Simulation summary

* Au2RuSe3 (P21, #4): r²SCAN+rVV10 conventional cell volume (Z = 4) 506.2 Å³, volume per atom 21.09 Å³